Calculations on TaHf5O12 (C2/m, no. 12) with PBEsol yield a cell volume (36 atoms) of 440.9 Å³.
Calculations on SrCaSn2O6 (P4/mmm, no. 123) with SevenNet-0 (machine-learned potential) yield a unit cell volume (10 atoms) of 136.7 Å³.
Calculations on alpha-Ti3AlC2 with r2SCAN yield a cell volume V (Z = 2) of 152.0 Å³.
Calculations on HgZnSTe (P3m1) with PBEsol yield a unit cell volume (4 atoms) of 106.3 Å³.
Calculations on ReSi (P213) with revPBE yield a unit cell volume (Z = 4) of 111.4 Å³.
With r2SCAN, we obtain for antiperovskite Sr3SbN (Pm-3m) a unit cell volume (Z = 1) of 139.4 Å³.
With r2SCAN+rVV10, we obtain for MgGeF4 (C2, no. 5) a unit cell volume of 328.3 Å³ and a number of atoms in the cell of 24.
Calculations on PbMg2I6 (P-3m1, no. 164) with r2SCAN+rVV10 yield a unit cell volume (9 atoms) of 330.3 Å³.